Computed values

formula & space group & theory & remark & magnetic moment [μB per formula unit] \\
\hline
samarium oxychloride & P4/nmm, no. 129 & r2SCAN & 4f moments left out & 0.00 \\
hübnerite (manganese tungstate) & - & PBEsol+U & other calculations of this phase find no net moment & 5.00 \\
Co-Pd compound Co5Pd3 & P-6m2, no. 187 & PBE & another spin order may be lower & 9.50 \\
barium titanium ruthenium oxide Ba2TiRuO6 & P4/mmm, no. 123 & PBE & another spin order may be lower & 0.67 \\
LaVI5O16 & P2_1/c, no. 14 & r2SCAN+D4 & - & 1.00 \\
lithium aluminum carbide LiAlC & Pnma, no. 62 & r2SCAN & - & 0.00 \\
gadolinium yttrium germanide GdY2Ge4 & Cmcm, no. 63 & PBE+U & - & 0.00 \\
Fe-Ru-Ir compound Fe2RuIr8 & C2/m, no. 12 & r2SCAN & not the ground state & 5.83 \\
Pb2IBrF2 & P4mm, no. 99 & optB86b-vdW & - & 0.00 \\
Cu2SiTe3 & Cc, no. 9 & r2SCAN & - & 0.00 \\
palladium rhenium chloride PdReCl6 & R-3, no. 148 & r2SCAN+rVV10 & - & 0.00 \\
titanium monochloride & C2/m, no. 12 & r2SCAN+U+rVV10 & - & 0.00 \\
Mn-Ni-Al compound Mn2NiAl3 & P4/mmm, no. 123 & HSE06 & other calculations of this phase find no net moment & 7.49 \\
lithium beryllium gallium telluride LiBe2GaTe4 & I-42m, no. 121 & r2SCAN & - & 0.00 \\
Al2SiCN2 & Imm2, no. 44 & r2SCAN & - & 0.00 \\
rubidium niobate & R3m, no. 160 & r2SCAN & - & 0.00 \\